Computed values

Sc6CoSb2 in P-62m / r2SCAN meta-GGA / absolute local spin moment on Co including SOC: 1.08 μB / net spin moment μS from a spin-orbit calculation: 3.32 μB per formula unit
Nb2VAuN in P4/mmm / r2SCAN meta-GGA / absolute local spin moment on V including SOC: 1.32 μB